Within HSE06, BaAgCuPb2 (P4/nmm) is found to have a cell volume of 271.1 Å³ and a number of formula units Z of 2.
Within r2SCAN, Li3AcAsP (C2/m, monoclinic) is found to have a cell volume of 475.6 Å³, a number of formula units Z of 4 and a volume per atom of 19.82 Å³.
Within r2SCAN+rVV10, EuPd15Se32 (europium palladium selenide) (P1, triclinic) is found to have a cell volume (Z = 1) of 1072 Å³.
Within r2SCAN, Ga2Al2BAs5 (R3m, rhombohedral) is found to have a cell volume (hexagonal axes, Z = 3) of 631.9 Å³.
Within r2SCAN, the Mn-Ir compound Mn2Ir (C2/m, monoclinic) is found to have a cell volume (Z = 4) of 141.7 Å³.
Within r2SCAN, L21 Pd2ZrAl is found to have a cell volume of 265.0 Å³ and a number of formula units Z of 4.
SrRu3B2 (strontium ruthenium boride) (P6/mmm, hexagonal) was studied in r2SCAN, where its cell volume equals 81.90 Å³ and its number of atoms in the cell equals 6.
Within PBEsol+D3(BJ), CaAu2Ge2 (calcium gold germanide) (I4/mmm, tetragonal) is found to have a cell volume (10 atoms) of 193.7 Å³.